{"formula": "PdCu3H", "sg": "Pm-3m", "xc": "r²SCAN", "unit cell volume (5 atoms) [Å³]": 51.85}
{"formula": "Na2AlGaTe4", "sg": "Pc", "xc": "HSE06", "unit cell volume (16 atoms) [Å³]": 545.8}
{"formula": "InGa4As4Sb", "sg": "Cm", "xc": "PET-OMAD-S (machine-learned potential)", "unit cell volume [Å³]": 497.1, "number of atoms in the cell": 20}
{"formula": "CsPaO3", "sg": "Pm-3m", "xc": "r²SCAN", "unit cell volume (5 atoms) [Å³]": 86.95}
{"formula": "PbSiSb2", "sg": "R3m", "xc": "PBE+D3(BJ)", "unit cell volume (hexagonal axes, Z = 3) [Å³]": 413.3}
{"formula": "alpha-CdSO4", "sg": "Pmn21", "xc": "GGA-PBE", "unit cell volume (Z = 2) [Å³]": 156.7}
{"formula": "SrScCu10", "sg": "P6/mmm", "xc": "GGA-PBE", "unit cell volume [Å³]": 182.6, "number of atoms in the cell": 12, "volume per atom [Å³]": 15.22}
{"formula": "Ba2SbTaO6", "sg": "P4/mmm", "xc": "r²SCAN", "unit cell volume [Å³]": 150.8, "number of formula units Z": 1, "volume per atom [Å³]": 15.08}
{"formula": "LiGeP", "sg": "P63mc", "xc": "r²SCAN", "unit cell volume [Å³]": 112.8, "number of formula units Z": 2}
{"formula": "CaNiGe", "sg": "P4/nmm", "xc": "r²SCAN", "unit cell volume (Z = 2) [Å³]": 114.5}
{"formula": "γ-InSe", "sg": "R3m", "xc": "r2SCAN+rVV10", "unit cell volume (hexagonal axes) [Å³]": 353.2, "number of atoms in the cell": 12, "volume per atom [Å³]": 29.43}
{"formula": "Ba2YGaTe5", "sg": "Cmc21", "xc": "vdW-DF2", "unit cell volume [Å³]": 1420, "number of formula units Z": 4}